Calculated properties

We ran DFT (r2SCAN) on RbTiSSe (Pmm2) (remark: another spin order may be lower) and found that its total moment μ_tot is 1.0 μB per formula unit.
We ran DFT (r2SCAN) on KCdAsO4 (Pnma) and found that its total moment μ_tot is 0.00 μB per formula unit.
We ran r²SCAN+U on FeO2 (P4_2/mnm) and found that its total moment μ_tot is 0.00 μB per formula unit.
We ran r²SCAN+rVV10 on Au2InBi2 (P6_3/mmc) and found that its total moment μ_tot is 0.00 μB per formula unit.